formula, symmetry, system, functional, remark, result
Sc2O2Se, P63/mmc, holes, HSE06+SOC, -, Seebeck coefficient at 600 K (doping 1e+18 per cm³) 557 μV/K; Seebeck coefficient at 600 K (doping 1e+19 per cm³) 361 μV/K; Seebeck coefficient at 600 K (doping 1e+20 per cm³) 178 μV/K; Seebeck coefficient at 600 K (doping 1e+21 per cm³) 70 μV/K
α-MoO3, -, electrons, r2SCAN+SOC, -, Seebeck coefficient at 600 K (doping 1e+18 per cm³) -690 μV/K; Seebeck coefficient at 600 K (doping 1e+19 per cm³) -492 μV/K; Seebeck coefficient at 600 K (doping 1e+20 per cm³) -296 μV/K; Seebeck coefficient at 600 K (doping 1e+21 per cm³) -116 μV/K
ZrSe3, "P21/m, no. 11", electrons, HSE06+SOC, -, Seebeck coefficient at 600 K (doping 1e+18 per cm³) -628 μV/K; Seebeck coefficient at 600 K (doping 1e+19 per cm³) -430 μV/K; Seebeck coefficient at 600 K (doping 1e+20 per cm³) -237 μV/K; Seebeck coefficient at 600 K (doping 1e+21 per cm³) -88 μV/K
Ag2InAlO4, P-3m1, electrons, HSE06+SOC, -, Seebeck coefficient at 600 K (doping 1e+18 per cm³) -468 μV/K; Seebeck coefficient at 600 K (doping 1e+19 per cm³) -273 μV/K; Seebeck coefficient at 600 K (doping 1e+20 per cm³) -106 μV/K
beta-NaFeO2-type ZnGeN2, -, electrons, r2SCAN+SOC, -, Seebeck coefficient at 600 K (doping 1e+18 per cm³) -378 μV/K; Seebeck coefficient at 600 K (doping 1e+19 per cm³) -191 μV/K; Seebeck coefficient at 600 K (doping 1e+20 per cm³) -61 μV/K
CaCu4P2, "P42/mnm, no. 136", holes, r2SCAN+SOC, "The undoped crystal's own electrons and holes change the coefficient by 10 μV/K or more up to 10²¹ per cm³ at 300 K, up to 10²¹ at 600 K and up to 10²¹ at 900 K, and the second set's often at heavier doping and lower temperature too. Those values, of which some even have their sign reversed, hang on the overlap, and on giving electrons and holes the same relaxation time. r2SCAN can close a real gap", Seebeck coefficient at 600 K (doping 1e+18 per cm³) -9 μV/K; Seebeck coefficient at 600 K (doping 1e+19 per cm³) -9 μV/K; Seebeck coefficient at 600 K (doping 1e+20 per cm³) -9 μV/K; Seebeck coefficient at 600 K (doping 1e+21 per cm³) -9 μV/K
IrSiS, "P21/c, no. 14", electrons, r2SCAN+SOC, "The undoped crystal's own electrons and holes change the coefficient by 10 μV/K or more up to 10¹⁸ per cm³ at 900 K, and the second set's often at heavier doping and lower temperature too. Those values hang on the gap, and on giving electrons and holes the same relaxation time. r2SCAN usually makes a gap too narrow. HSE06 gives these bands a gap of 1.75 eV", Seebeck coefficient at 600 K (doping 1e+18 per cm³) -705 μV/K; Seebeck coefficient at 600 K (doping 1e+19 per cm³) -506 μV/K; Seebeck coefficient at 600 K (doping 1e+20 per cm³) -310 μV/K; Seebeck coefficient at 600 K (doping 1e+21 per cm³) -125 μV/K
CsCuO, "Cmcm, no. 63", electrons, HSE06+SOC, -, Seebeck coefficient at 600 K (doping 1e+18 per cm³) -645 μV/K; Seebeck coefficient at 600 K (doping 1e+19 per cm³) -447 μV/K; Seebeck coefficient at 600 K (doping 1e+20 per cm³) -253 μV/K; Seebeck coefficient at 600 K (doping 1e+21 per cm³) -84 μV/K
Ba6Mg7F26, Immm, holes, r2SCAN+SOC, "The holes are so heavy that they may hop rather than move in bands, which the calculation assumes", Seebeck coefficient at 600 K (doping 1e+18 per cm³) 767 μV/K; Seebeck coefficient at 600 K (doping 1e+19 per cm³) 568 μV/K; Seebeck coefficient at 600 K (doping 1e+20 per cm³) 370 μV/K; Seebeck coefficient at 600 K (doping 1e+21 per cm³) 172 μV/K
AgHg2InSe4, "Cm, no. 8", electrons, HSE06+SOC, -, Seebeck coefficient at 600 K (doping 1e+18 per cm³) -172 μV/K; Seebeck coefficient at 600 K (doping 1e+19 per cm³) -94 μV/K
double perovskite Sr2NdTaO6, -, electrons, r2SCAN+SOC, -, Seebeck coefficient at 600 K (doping 1e+18 per cm³) -618 μV/K; Seebeck coefficient at 600 K (doping 1e+19 per cm³) -423 μV/K; Seebeck coefficient at 600 K (doping 1e+20 per cm³) -249 μV/K; Seebeck coefficient at 600 K (doping 1e+21 per cm³) -131 μV/K
Bi2TeSe2, "R3m, no. 160", electrons, r2SCAN+SOC, "The undoped crystal's own electrons and holes change the coefficient by 10 μV/K or more up to 10¹⁸ per cm³ at 300 K, up to 10¹⁹ at 600 K and up to 10²⁰ at 900 K, and the second set's often at heavier doping and lower temperature too. Those values hang on the gap, and on giving electrons and holes the same relaxation time. r2SCAN usually makes a gap too narrow. HSE06 gives these bands a gap of 0.05 eV", Seebeck coefficient at 600 K (doping 1e+19 per cm³) -112 μV/K; Seebeck coefficient at 600 K (doping 1e+20 per cm³) -95 μV/K